DFT results

Pd2AlSn (P4/mmm) | r2SCAN meta-GGA | mean Bader charge (Pd): -1.12 e | mean Bader charge (Al): 1.89 e | mean Bader charge (Sn): 0.36 e
ZrV4Ru5 (P4/mmm) | r²SCAN + spin-orbit coupling | magnetic anisotropy constant: 0.035 MJ/m³
CdS(11-20) (P6_3mc)/PtS(101) (P4_2/mmc) heterojunction | r²SCAN+rVV10 with HSE06 band edges | valence offset (film less substrate): -0.625 eV | conduction offset (film less substrate): 0.000141 eV
HgCoF6 (Fm-3m) | HSE06 hybrid DFT | volume: 17 Å³ per atom
Ca2Ag5Zn5 (Pmmm), Sr incorporated on the Ca sublattice (SrCa) (next to 10 Ag and 8 Zn), substituted fraction x = 1/4 | r²SCAN+rVV10 | density of states within about 0.4 eV of the Fermi level: 0.408 states/eV per atom
MgCdS2 (I4_1/amd) | r2SCAN meta-GGA | electron mass (in the ab plane): 0.27 m_e | electron mass (along c): 0.58 m_e
AgPtF5 (C2/c) | r2SCAN meta-GGA | electron mass (along c): 0.59 m_e | electron mass (normal to the bc plane): 4.5 m_e | electron mass (along b): 11 m_e
US2Cl2 (C2/m) | r²SCAN+rVV10 | electron mass within layers: 18 m_e | electron density of states mass: 9.2 m_e | effective density of conduction states at 300 K: 7.1e+20 per cm³ | distance to the next conduction band of its spin: 0.00 eV | hole density of states mass: 28 m_e | effective density of valence states at 300 K: 3.8e+21 per cm³
Ba3HfSn2O9 (P-3m1) | r2SCAN meta-GGA | mean electronic relative permittivity: 4.235 | long-wavelength refractive index (mean over directions): 2.058 | birefringence (extraordinary less ordinary index): -0.001
SrMoF6 (R-3) | r²SCAN+U | volume: 17 Å³ per atom
RbNaH2 (Amm2) | r²SCAN+D4 | highest zone-centre vibration of the computed cell: 915.6 cm⁻¹
amorphous Zn71Ga19Sn10 oxide | r²SCAN with HSE06's shift (remark: a learned potential made the glass) | refractive index at 633 nm: 2.016
SrCaIr2N2 (P-4m2) | r2SCAN meta-GGA | unscreened plasma energy of free electrons: 5.65 eV | least unscreened plasma energy over polarisations: 1.46 eV | lowest plasmon: 13.31 eV | plasmonic quality −ε1/ε2 at 633 nm: 0.64 | sunlight absorbed by an opaque piece: 40 %
Hf2TiN2 (Immm) | r2SCAN meta-GGA | volume: 13 Å³ per atom
La3ZnAl3Ge2 (P-62m) | r2SCAN meta-GGA | volume: 23 Å³ per atom
CaMnAl11 (C2/m) | r2SCAN meta-GGA | states at the Fermi level per eV per atom of its element (Ca 3d): 0.29 | states at the Fermi level per eV per atom of its element (Mn 3d): 0.91 | states at the Fermi level per eV per atom of its element (Al 3p): 0.23
Ti4FeSb2 (I4/mcm) | r2SCAN meta-GGA | density: 6.26 g/cm³ | energy above competing phases: 33 meV/atom | cohesive energy: 4.53 eV/atom | states at Fermi level: 0.56 per eV per atom
Sc2Cu3Ga (R-3m) | r2SCAN meta-GGA | states at the Fermi level per eV per atom of its element (Sc 3d): 0.94 | states at the Fermi level per eV per atom of its element (Cu 3d): 0.12 | states at the Fermi level per eV per atom of its element (Ga 4s): 0.030 | states at the Fermi level per eV per atom of its element (Ga 4p): 0.33
cubic antiperovskite Ca3SnO | HSE06 with spin-orbit coupling | band gap by HSE06 with spin-orbit coupling: 0.25 eV | inversion energy by HSE06 (negative if inverted): 0.25 eV
Ba3MgNb2O9 (P-3m1), T/K = 600 | r2SCAN meta-GGA | cubic forces at classical thermal displacements percent of harmonic: 19 | four phonon percent of heat carrying phonons scattering: 11 | tunnelling percent of conductivity: 25
B4C (Cm) | AFQMC on cohesion (against r²SCAN) | correction by AFQMC to the cohesive energy: -0.17 eV per atom
BaPdAuGa2 (P4/nmm) | r2SCAN meta-GGA | field gradient Vzz (Pd): 9.17 ×10²¹ V/m² | field gradient's asymmetry (Pd): 0.00 | quadrupole coupling size (Pd): 146 MHz | highest NQR line (Pd): 43.9 MHz
Fe2HfGe (Fm-3m) | r2SCAN meta-GGA | electron density of states mass: 11 m_e | effective density of conduction states at 300 K: 9.2e+20 per cm³ | distance to the next conduction band of its spin: 0.00 eV | hole mass: 0.45 m_e | hole density of states mass: 0.85 m_e | effective density of valence states at 300 K: 2e+19 per cm³
Rb2NaScBr6 (I4/m), neutral H interstitial, 30-atom cell, from the pure elements | DFT-LDA (remark: doubtful: it includes the strain energy of another functional's geometry) | defect formation energy: 2.3 eV
K2LiGaF6 (Fm-3m), Mg incorporated on the Ga sublattice (MgGa) | r²SCAN with HSE06 band edges (remark: further charges may be stable) | zero phonon line (electron capture at charge 0): 6.07 eV | relaxation energy (electron capture at charge 0): 2.78 eV | mean phonon energy (electron capture at charge 0): 52 meV | lower bound on the Huang Rhys factor (electron capture at charge 0): 53.7 | classical barrier to nonradiative capture (electron capture at charge 0): 0.97 eV | emission peak if radiative (electron capture at charge 0): 3.29 eV
ScMoF6 (Fm-3m) | r²SCAN+U | bulk modulus: 101 GPa
CdGa2Se3 (C2/m) | r2SCAN meta-GGA | density: 5.08 g/cm³ | cohesive energy: 3.04 eV/atom
HfVNi2Ge4 (P4mm) | DFT (PBEsol) | energy of formation: -0.4 eV per atom
SrCPH6I3 (Pm) | r2SCAN meta-GGA | electron density of states mass: 0.54 m_e | effective density of conduction states at 300 K: 9.9e+18 per cm³ | distance to the next conduction band: 0.29 eV | hole mass: 1.6 m_e | hole density of states mass: 2.1 m_e | effective density of valence states at 300 K: 7.5e+19 per cm³
amorphous silicon lanthanum oxynitride (La/(Si+La) = 0.33, N/(N+O) = 0.39) | r²SCAN+rVV10 (remark: a learned potential made the glass) | density: 4.24 g/cm³
Ba4CdO5 (I4/m), lattice fixed to that of Ba4SrO5 | B3LYP+SOC | calculated smallest direct gap: 3.597 eV
C8H10Ag2N6O4S (C2/c) | r²SCAN+rVV10 | electron mass (at 7° from [101]): 2.8 m_e | electron mass (along b): 8.9 m_e | electron mass (at 19° from [10−1]): 26 m_e